Simulation summary

| formula | space group | theory | remark | result |
|---|---|---|---|---|
| Ho10Mn13C18 | I-43m | DFT (r2SCAN) | 4f moments left out | volume dependence of the magnetic moment, ∂ln m/∂ln V 2.65; bulk modulus B 146 GPa |
| Pt2Rh8Fe | C2/m | DFT (r2SCAN) | - | volume dependence of the magnetic moment, ∂ln m/∂ln V 1.05; bulk modulus B 265 GPa |
| NbCr2Ba3O9 | P-3m1 | r2SCAN+U | - | volume dependence of the magnetic moment, ∂ln m/∂ln V 0.54; bulk modulus B 171 GPa |
| Zn3MnSr2Ge4 | P-4m2 | DFT (r2SCAN) | - | volume dependence of the magnetic moment, ∂ln m/∂ln V 0.22; bulk modulus B 65.2 GPa |
| GaInSr4 | P-1 | DFT (r2SCAN) | - | volume dependence of the magnetic moment, ∂ln m/∂ln V 0.63; bulk modulus B 18.7 GPa |
| CoIr4 | R-3m | DFT (r2SCAN) | - | volume dependence of the magnetic moment, ∂ln m/∂ln V 1.23; bulk modulus B 335 GPa |
| GdPb3 | Pm-3m | DFT (r2SCAN) | - | volume dependence of the magnetic moment, ∂ln m/∂ln V 0.08; bulk modulus B 54.0 GPa |
| Sc4NiRu | P4/mmm | DFT (r2SCAN) | - | volume dependence of the magnetic moment, ∂ln m/∂ln V 3.52; bulk modulus B 78.8 GPa |
| Sn2MnTa6 | P-62m | DFT (r2SCAN) | - | volume dependence of the magnetic moment, ∂ln m/∂ln V 6.06; bulk modulus B 181 GPa |
| GaPtPdTi | I-4m2 | DFT (r2SCAN) | - | volume dependence of the magnetic moment, ∂ln m/∂ln V 0.13 |
| RuAgO4 | I-4 | DFT (r2SCAN) | - | volume dependence of the magnetic moment, ∂ln m/∂ln V 0.48; bulk modulus B 13.3 GPa |
| CrMo3Zr2 | R-3m | DFT (r2SCAN) | - | volume dependence of the magnetic moment, ∂ln m/∂ln V 2.54; bulk modulus B 169 GPa |
| NiAg3F7 | C2/m | r2SCAN+U | - | volume dependence of the magnetic moment, ∂ln m/∂ln V 0.08; bulk modulus B 59.9 GPa |
| Mn4C | Pm-3m | DFT (r2SCAN) | - | volume dependence of the magnetic moment, ∂ln m/∂ln V 0.71; bulk modulus B 106 GPa |
| Pd3Ni2 | C2/c | DFT (r2SCAN) | - | volume dependence of the magnetic moment, ∂ln m/∂ln V 0.30 |
| Pt8Ni | I4/mmm | DFT (r2SCAN) | - | volume dependence of the magnetic moment, ∂ln m/∂ln V 1.42; bulk modulus B 258 GPa |